First-principles data

* Li2BiNbO6 (Amm2): PET-OMat-S (machine-learned potential) volume of the conventional unit cell (Z = 2) 309.2 Å³
* InAlP2 (R-3m, No. 166): MACE-MPA-0 (machine-learned potential) conventional cell volume (hexagonal axes) 222.6 Å³, number of atoms in the cell 12, volume per atom 18.55 Å³
* Pb5Si3 (Amm2): PET-OMAD-S (machine-learned potential) unit cell volume (Z = 2) 515.1 Å³
* RhNiAg2 (P4/mmm): MACE-MPA-0 (machine-learned potential) unit cell volume (4 atoms) 60.78 Å³, volume per atom 15.19 Å³
* ZrGeO4 (zirconium germanate) (R-3m, No. 166): r2SCAN unit-cell volume (hexagonal axes) 180.6 Å³, number of formula units Z 3, volume per atom 10.03 Å³
* ZnSnO3 (zinc metastannate) (Pnma, No. 62): PBE unit-cell volume 229.8 Å³, number of atoms in the cell 20
* NiCr2ZrO6 (Ibca): r²SCAN+U unit cell volume (Z = 8) 864.8 Å³
* MoSiSb (I4mm, No. 107): TM conventional cell volume (Z = 2) 99.40 Å³
* Ni3PdAu4Bi8 (P-3m1, No. 164): r2SCAN conventional cell volume (16 atoms) 367.4 Å³, volume per atom 22.96 Å³
* CeSnO4 (C2/c, No. 15): SevenNet-0 (machine-learned potential) conventional cell volume (Z = 4) 321.1 Å³
* Ta2Ir5Fe (Amm2, No. 38): PBEsol unit cell volume (16 atoms) 228.3 Å³
* InAl4P4As (Imm2, No. 44): r²SCAN+D4 unit cell volume 435.0 Å³, number of formula units Z 2, volume per atom 21.75 Å³